Simulation summary

crystal & space group & functional & remark & result \\
\hline
ScCuAs2 & P4/nmm & r2SCAN meta-GGA & - & bulk modulus K 103 GPa \\
In$_7$GeIrO$_8$ & F-43m & r2SCAN meta-GGA & signs depend on the cell's orientation & linear EO (Pockels) coefficient r$_{41}$ -5.44 pm/V \\